Simulation summary

Formula & Symmetry & System & Theory & Result \\
\hline
Bi$_2$InBa & No. 129 & - & r2SCAN+rVV10 & 5d-projected local density of states at the Fermi level per eV per barium atom 0.25; 5s-projected local density of states at the Fermi level per eV per indium atom 0.19; 5p-projected local density of states at the Fermi level per eV per indium atom 0.20; 6s-projected local density of states at the Fermi level per eV per bismuth atom 0.032; 6p-projected local density of states at the Fermi level per eV per bismuth atom 0.34 \\
NaPuO$_5$As & No. 15 & - & r2SCAN+U & Pu local moment 3.48 μB \\
AgNb$_5$ & No. 65 & +1.5% uniaxial strain along [100] & MACE-MPA-0 (machine-learned potential) & minimum optical phonon frequency ω$_{min}$ at the Γ point (imaginary modes negative) 72.32 cm⁻¹ \\
InAg$_2$BSe$_4$ & No. 82 & - & DFT (r2SCAN) & indium electric field gradient (V$_{zz}$) -1.69 ×10²¹ V/m²; EFG asymmetry parameter η at the In site 0.00; size of the In NMR quadrupolar coupling C$_Q$ 31.6 MHz; highest NQR transition frequency for In 5.26 MHz; boron electric field gradient (V$_{zz}$) 0.013 ×10²¹ V/m²; EFG asymmetry parameter η at the B site 0.00 \\